When RuCoMnSb in F-43m, #216 is calculated with r2SCAN meta-GGA, the V/N is 14.3 Å3/atom. We ran DFT (PBEsol) on Ga2CuLiSeS3 in Cm, #8 (remark: doubtful) and found that its mean electronic dielectric constant ε∞ is 7.126 and its n_avg (long-wavelength limit, mean over directions) is 2.669. We ran r2SCAN meta-GGA on Pd6In3Mg2Ga in Cmmm and found that its V/N is 16.4 Å3/atom. We ran PBEsol+SOC on CdPt2Fe in P4/mmm, #123 and found that its calculated bandgap energy is 0.00 eV.